Calculated properties

MgO6Sr2Ta in Fm-3m by HSE -> calculated gap of one spin 6.17 eV
MnSe2 in Cmce by HSE -> calculated gap of one spin 1.63 eV
AgBr6K2Mn in C2/m by HSE -> calculated gap of one spin 4.25 eV
HgMnSe2 in R-3m by HSE -> calculated gap of one spin 1.65 eV
rock-salt EuO by HSE -> calculated gap of one spin 4.85 eV
NpPa3Rb4S12 in Im-3m by HSE (remark: HSE06's gap comes out well under the semilocal one, so its electrons may have settled in another state) -> calculated gap of one spin 2.01 eV
NaO8 in R-3m by HSE -> calculated gap of one spin 3.88 eV